Calculated properties

Formula & Symmetry & Method & Result & lab value \\
\hline
RbGdFeO$_{3}$ & P2$_{1}$/m, No. 11 & r²SCAN+U & energy above hull 186 meV/atom; density 5.38 g/cm³ & - \\
RbKAgBr$_{3}$ & P2$_{1}$/m, No. 11 & r²SCAN+rVV10 & energy above hull 38 meV/atom; cohesive energy 3.00 eV/atom; density 3.75 g/cm³ & - \\
K$_{2}$LiRh$_{3}$F$_{12}$ & R$\bar{3}$m, No. 166 & r2SCAN meta-GGA & energy above hull 46 meV/atom; cohesive energy 3.92 eV/atom; density 3.88 g/cm³ & - \\
MnZr$_{2}$TaO$_{8}$ & C2/m, No. 12 & r²SCAN+U & energy above hull 56 meV/atom; density 6.27 g/cm³; formation energy with spin-orbit coupling -3.221 eV/atom & - \\
C22H22N4 & P-1 & r²SCAN+rVV10 & energy above hull 187 meV/atom; cohesive energy 5.01 eV/atom; density 1.36 g/cm³ & - \\
CsRbVS3 & C2/m & r²SCAN+rVV10 & energy above hull 0.0 meV/atom; cohesive energy 4.05 eV/atom; density 3.26 g/cm³ & - \\
BaZn2P2 & P-3m1 & r2SCAN meta-GGA & energy above hull 43 meV/atom; cohesive energy 3.15 eV/atom; density 4.96 g/cm³ & - \\
Rb$_{5}$H$_{4}$Cl & Immm, No. 71 & r²SCAN+rVV10 & energy above hull 14 meV/atom; cohesive energy 2.15 eV/atom; density 2.70 g/cm³ & - \\
RbPbMn$_{2}$Cl$_{8}$ & P$\bar{3}$, No. 147 & r²SCAN+U+rVV10 & energy above hull 123 meV/atom; density 3.37 g/cm³; formation energy with spin-orbit coupling -1.441 eV/atom & - \\
SrWF6 & R-3 & r²SCAN+U & energy above hull 0.0 meV/atom; density 4.56 g/cm³ & - \\
KHg$_{2}$Br$_{5}$ & P2$_{1}$/m, No. 11 & r²SCAN+rVV10 & energy above hull 29 meV/atom; cohesive energy 2.11 eV/atom; density 5.31 g/cm³; formation energy with spin-orbit coupling -0.882 eV/atom & - \\
K3BP2 & C2/c & r²SCAN+rVV10 & energy above hull 0.0 meV/atom; cohesive energy 3.24 eV/atom; density 1.86 g/cm³ & K3BP2 (monoclinic): density 1.802 g/cm³ (single crystal, X-ray density) \\
NaYb$_{2}$F$_{7}$ & Cmm2, No. 35 & r2SCAN meta-GGA & energy above hull 57 meV/atom; cohesive energy 4.99 eV/atom; density 4.93 g/cm³; formation energy with spin-orbit coupling -3.884 eV/atom & - \\
Rb3MgGe2Br9 & P-3m1 & r²SCAN+rVV10 & energy above hull 37 meV/atom; cohesive energy 3.09 eV/atom; density 3.99 g/cm³ & - \\
Ag$_{2}$HgSnBr$_{6}$ & R3, No. 146 & r²SCAN+rVV10 & energy above hull 46 meV/atom; cohesive energy 2.49 eV/atom; density 5.81 g/cm³; formation energy with spin-orbit coupling -0.536 eV/atom & - \\
CaMg$_{2}$Sb$_{2}$ & P$\bar{3}$m1, No. 164 & r²SCAN+rVV10 & energy above hull 0.0 meV/atom; cohesive energy 3.17 eV/atom; density 3.92 g/cm³; formation energy with spin-orbit coupling -0.881 eV/atom & density 3.95 g/cm³ (Al2CaSi2 type, direct density measurement) \\
TaOCl2 & C2/m & r²SCAN+rVV10 & energy above hull 0.0 meV/atom; cohesive energy 5.61 eV/atom; density 5.59 g/cm³; formation energy with spin-orbit coupling -2.155 eV/atom & TaOCl2 (phase not stated): formation enthalpy -188 kcal/mol (298 K) \\
CsTlAgCl$_{3}$ & P2$_{1}$/m, No. 11 & r²SCAN+rVV10 & energy above hull 51 meV/atom; cohesive energy 3.07 eV/atom; density 4.45 g/cm³; formation energy with spin-orbit coupling -1.336 eV/atom & - \\
Pb$_{4}$I$_{3}$Br$_{5}$ & P3m1, No. 156 & r²SCAN+rVV10 & energy above hull 28 meV/atom; cohesive energy 2.92 eV/atom; density 5.90 g/cm³; formation energy with spin-orbit coupling -0.816 eV/atom & - \\
Li$_{4}$RhZrO$_{6}$ & C2, No. 5 & r2SCAN meta-GGA & energy above hull 29 meV/atom; cohesive energy 5.12 eV/atom; density 4.63 g/cm³ & - \\
Cu$_{2}$Mn$_{3}$Ti(PO$_{4}$)$_{6}$ & P1, No. 1 & r²SCAN+U & energy above hull 48 meV/atom; density 3.53 g/cm³ & - \\
K$_{2}$TlVSe$_{4}$ & I$\bar{4}$2m, No. 121 & r²SCAN+rVV10 & energy above hull 19 meV/atom; cohesive energy 3.52 eV/atom; density 4.57 g/cm³; formation energy with spin-orbit coupling -1.013 eV/atom & - \\
SiO$_{2}$ (silicon(IV) oxide) & C222$_{1}$, No. 20 & r2SCAN meta-GGA & energy above hull 9 meV/atom; cohesive energy 6.46 eV/atom; density 2.24 g/cm³ & density 2.26 g/cm³ (α-tridymite, natural mineral); SiO2 (phase not stated): cohesive energy 1861.3 kJ/mol (atomization enthalpy from thermochemical formation enthalpies) \\
LiHgBr$_{3}$ & Cmc2$_{1}$, No. 36 & r²SCAN+rVV10 & energy above hull 27 meV/atom; cohesive energy 2.35 eV/atom; density 5.45 g/cm³; formation energy with spin-orbit coupling -0.990 eV/atom & - \\